First-principles data

Q: What does DD-RSH-CAM give for the V_Cl defect in LiNbCl6 (lithium hexachloroniobate) in R-3, No. 148 (remark: further charges may be stable; The perfect crystal gains by a distortion that a defect or a carrier set off in another calculation, so it is probably unstable at 0 K, and these numbers are for the undistorted form)?
A: The charge-state transition level (+/0) referenced to the VBM is 3.03 eV and the charge-state transition level (+/0) under the CBM is 1.23 eV.

Measurements on KPb2(CO3)2F (P63/mmc) find a density of 5.807 g/cm³ (X-ray density).
Task: estimate the r²SCAN+rVV10 result for KPb2(CO3)2F in P63/mmc, No. 194.
Answer: energy above the hull (EAH) 0.0 meV per atom, E_coh 5.18 eV per atom, mass density 5.94 g/cm^3 and DFT+SOC formation energy -1.746 eV per atom

Task: estimate the DFT-r2SCAN result for SrP2 in P21/m, No. 11.
Answer: 400–700 nm absorption cross section per volume of a sphere in water in the small-particle limit 10 μm²/μm³ and 700–1350 nm absorption cross section per volume of a sphere in water in the small-particle limit 7.6 μm²/μm³

Task: estimate the r²SCAN+rVV10 result for Zr2TeS3 in C2/m.
Answer: Zr root mean square displacement (1D RMSD) at 298 K 0.100 Å, Te root mean square displacement (1D RMSD) at 298 K 0.098 Å and S root mean square displacement (1D RMSD) at 298 K 0.096 Å

Q: What does DFT-r2SCAN give for CTAS (calcium tantalum aluminum silicate)?
A: The vibrational frequency with the highest IR intensity is 720 1/cm, the intensity of the strongest infrared line is 2373 km/mol, the total integrated IR intensity is 17487 km/mol and the highest LO frequency of the IR-active modes is 1054 1/cm.

Q: What does r²SCAN+rVV10 give for CsCuHfTe2S in Cmcm, No. 63?
A: The EFG tensor eigenvalue Vzz for Te is 6.80 ×10²¹ V/m², the Te quadrupolar asymmetry parameter ηQ is 0.99, the EFG tensor eigenvalue Vzz for S is -3.65 ×10²¹ V/m², the S quadrupolar asymmetry parameter ηQ is 0.57, the size of the S NMR quadrupolar coupling CQ is 6.13 MHz and the max. NQR freq. (S) is 3.23 MHz.

Task: estimate the HSE06 + spin-orbit coupling result for hole carriers in BaTa2O6 (barium metatantalate) in P-31m, No. 162.
Answer: peak thermoelectric power factor per relaxation time at 300 K 7.7 ×10¹⁰ W/(m K² s), peak thermoelectric power factor per relaxation time at 600 K 22 ×10¹⁰ W/(m K² s) and peak thermoelectric power factor per relaxation time at 900 K 31 ×10¹⁰ W/(m K² s)

Q: What does r²SCAN+rVV10 give for MgAg(111) (Pm-3m)/ZrO2(111) (Fm-3m)?
A: The shortest interfacial contact distance is 1.99 Å and the interfacial dipole energy is 0.30 eV.

Task: estimate the DFT-r2SCAN result for SrSc2MgAu4 in R-3m.
Answer: imaginary dielectric function ε2 (interband only) at 0.5 eV 80, imaginary dielectric function ε2 (interband only) at 0.75 eV 54, imaginary dielectric function ε2 (interband only) at 1 eV 48, imaginary dielectric function ε2 (interband only) at 1.25 eV 43, imaginary dielectric function ε2 (interband only) at 1.5 eV 21 and imaginary dielectric function ε2 (interband only) at 2 eV 9.8

Task: estimate the DFT-r2SCAN result for CaTi4N6 in Cmcm, No. 63.
Answer: CBM effective mass 1.10 m₀

Task: estimate the DFT-r2SCAN result for Ba3SrBi2O9 in P-3m1, No. 164.
Answer: B/G ratio 1.99, vl 4.84 km/s, transverse sound velocity 2.65 km/s, mean sound velocity vm 2.96 km/s, T_Debye 345 K and minimal lattice thermal conductivity (k_min) 0.87 W m⁻¹ K⁻¹

Task: estimate the DFT-HSE06 result for a substitutional vanadium impurity at the tellurium site in Te2SO7 in Pmn21, No. 31.
Answer: charge-state transition level (+/0) referenced to the VBM 1.45 eV, charge-state transition level (+/0) under the CBM 3.50 eV, charge-state transition level (0/−) referenced to the VBM 2.09 eV and charge-state transition level (0/−) under the CBM 2.86 eV

Task: estimate the DFT-HSE06 result for Ta2O5 (ditantalum pentoxide) in Cmmm, No. 65 (at 9 GPa).
Answer: minimum optical phonon frequency ω_min at the Γ point (imaginary modes negative) -43.33 1/cm

Experiment gives CuZn (Pm-3m) a formation enthalpy of -23 kJ/mol.
Q: What does HSE06+D3 give for β-brass (CuZn) in Pm-3m, No. 221?
A: The formation energy per atom is -0.1 eV per atom.

Task: estimate the r²SCAN+rVV10 result for La5SbS4 in I4/mmm.
Answer: real part of the dielectric function at 633 nm 0.75 and optical dielectric constant (imaginary part, 633 nm) 3.1

Q: What does DFT-HSE06 give for TiFeNiSi2 in I-4m2, No. 119?
A: The density of states within about 0.2 eV of the Fermi energy is 0.388 states/eV per atom, the modulus of rigidity (Hill average) is 98.46 GPa, the E_VRH is 253.0 GPa, the elastic constant C11 is 306.0 GPa, the elastic constant C12 is 140.0 GPa and the elastic constant C13 is 126.8 GPa.

Q: What does DFT-r2SCAN give for CuZnW2O8 in P1, No. 1?
A: The theoretical minimum direct band gap is 1.27 eV and the bandgap calculated with spin–orbit coupling (SOC) is 1.17 eV.

Q: What does r²SCAN+rVV10 give for InGaTe3 in Cc, No. 9?
A: The energy above the hull (EAH) is 3 meV per atom, the E_coh is 3.04 eV per atom, the mass density is 5.62 g/cm^3 and the DFT+SOC formation energy is -0.392 eV per atom.

Q: What does DFT-r2SCAN give for TiGe in Immm, No. 71?
A: The minimum optical phonon frequency ω_min at the Γ point (imaginary modes negative) is -27.31 1/cm.

Q: What does r²SCAN+rVV10 with HSE06 band edges give for I41/a SrZnF4(001) on P63mc ZnO(11-20)?
A: The VBM of SrZnF4 relative to ZnO is -2.51 eV and the CBM of SrZnF4 relative to ZnO is 2.63 eV.

Q: What does r²SCAN+rVV10 give for C11H11CdN3O8 in P-1, No. 2?
A: The B0 is 20 GPa.

Q: What does DFT-r2SCAN give for Ca4Ir2PdPtN4 in Fmmm, No. 69?
A: The density of states within about 0.4 eV of the Fermi energy is 0.332 states/eV per atom.

Q: What does r²SCAN+U give for tantalite-(Mn) (manganese(II) tantalate)?
A: The B0 is 153 GPa.

Task: estimate the r²SCAN+rVV10 result for LaPdMnGe2 in I-4m2 (+2% biaxial strain in the (110) plane, other dimensions held).
Answer: total magnetic moment per atom 0.8 μB/atom

Task: estimate the DFT-r2SCAN result for Ir2GeAs in Pmc21, No. 26.
Answer: B0 193 GPa

Task: estimate the r²SCAN+rVV10 result for P-3m1 Ba5Ta4O15(0001) on Pnma LaYO3(110).
Answer: work of separation 1.36 J/m^2, shortest interfacial contact distance 2.46 Å and interfacial dipole energy -0.30 eV

Task: estimate the r²SCAN+rVV10 result for Tl2ReBr6 in Fm-3m, No. 225.
Answer: valence-band separation Ev1 − Ev2 within the VBM spin channel 0.04 eV

Task: estimate the r²SCAN with HSE06 band edges result for the Mg_Al defect in Rb2NaAl6F21 in C2, No. 5 (Wyckoff position 4c at (0.19, 0.72, 0.31)) (remark: further charges may be stable; By its imaginary polar vibration the perfect crystal would distort at 0 K, and these numbers are for the undistorted form).
Answer: charge-state transition level (0/−) referenced to the VBM 3.54 eV and charge-state transition level (0/−) under the CBM 6.03 eV

Task: estimate the DFT-HSE06 result for the Cl_O defect in ordered Sn0.25Ge0.75O2 in Immm, No. 71 (4j site at (0.5, 0, 0.31)) (remark: further charges may be stable).
Answer: charge-state transition level (+/0) referenced to the VBM 3.28 eV and charge-state transition level (+/0) under the CBM 0.02 eV

Q: What does DFT-HSE06 give for the V_O defect in WO3 glass (arithmetic mean over sites, Fermi level at EV, with respect to molecular O2) (remark: this method failed its lab check; a learned potential made the glass)?
A: The defect formation energy E_f in the +2 charge state is -3.52 eV.

Task: estimate the SG4 result for ordered Cs0.5K0.5Br in R-3m, No. 166 (at 3 GPa).
Answer: minimum optical phonon frequency ω_min at the Γ point (imaginary modes negative) 76.72 1/cm, mean high-frequency relative permittivity 2.857, long-wavelength refractive index n∞ averaged over polarisation directions 1.690 and birefringence n∥ − n⊥ relative to the optic axis 0.016

Task: estimate the DFT-r2SCAN result for Ti2CuSi2 in C2/m, No. 12.
Answer: theoretical bandgap 0.0 eV